Computed values

According to r2SCAN + SOC, positive charge carriers (holes) in C2H4N8O2Rb2 (No. 14) (remark: The holes are so heavy that they may hop rather than move in bands, which the calculation assumes) has a Seebeck coefficient at 300 K (doping 1e+18 per cm³) of 726 μV/K, a Seebeck coefficient at 300 K (doping 1e+19 per cm³) of 528 μV/K, a Seebeck coefficient at 300 K (doping 1e+20 per cm³) of 328 μV/K and a Seebeck coefficient at 300 K (doping 1e+21 per cm³) of 120 μV/K.
At the r2SCAN+rVV10 with HSE06 band edges level, hexagonal Ba4Ta2O9(0001) on tetragonal Cu2HgSiTe4(103) shows a valence offset (film less substrate) of -1.70 eV and a conduction offset (film less substrate) of 3.21 eV.
According to MACE-MPA-0 (machine-learned potential), Ba2Y2LiAg3 (No. 107) has a volume of 29.6 Å³/atom.
According to r2SCAN, ordered Mg0.5Zn0.5Se (No. 115) has a Frohlich binding (hole) of 46 meV and a Frohlich binding (electron) of 19 meV.
According to r2SCAN+SOC, Zr2Nb2Ge3 (No. 12) (biaxially strained by +2.25% in the (001) plane) has a density of states within about 0.2 eV of the Fermi level of 0.416 states/eV per atom.
At the r2SCAN shifted to the HSE06 gap level, EuNpO3 (No. 62) shows a calculated onset above band gap of 0.02 eV, an onset of direct absorption at 10 per μm of 1.78 eV, a direct absorption at 589 nm of 36 per μm and an efficiency of an ideal solar cell 0.5 μm thick by direct absorption of 29.8 %.
At the r2SCAN level, YPdIn (Pnma) shows a reflectance (450 nm) of 49 %, a reflectance (550 nm) of 53 %, a reflectance (633 nm) of 58 % and a reflectance (650 nm) of 57 %.
At the r2SCAN level, CsHgAlF6 (Imma) shows a nearest neighbours (Al–F) of 1.80 Å, a nearest neighbours (Hg–F) of 2.21 Å and a nearest neighbours (Cs–F) of 3.03 Å.
According to r2SCAN, LaMnGe3 (No. 107) (remark: metallic, and in good metals electrons carry most of the heat) has a bulk over shear modulus of 1.96, a longitudinal sound speed of 4.22 km/s, a transverse sound speed of 2.33 km/s, a mean sound speed of 2.59 km/s, a Debye temperature of 284 K and a minimum lattice thermal conductivity of 0.67 W/(m K).
At the r2SCAN+rVV10 level, InSbSe4 (No. 10) shows a field gradient Vzz (In) of 2.32 ×10²¹ V/m², a field gradient's asymmetry (In) of 0.27, a quadrupole coupling size (In) of 43.3 MHz, a highest NQR line (In) of 7.17 MHz, a field gradient Vzz (Sb) of -3.34 ×10²¹ V/m² and a field gradient's asymmetry (Sb) of 0.08.
According to HSE06, LiSn(PO4)(OH) (No. 2) has a calculated least direct gap of 4.17 eV, a calculated band gap with spin-orbit coupling of 3.92 eV and a calculated least direct gap with spin-orbit coupling of 4.16 eV.
According to PBEsol, CoPt5Zn4 (No. 123) has a calculated band gap of 0.00 eV.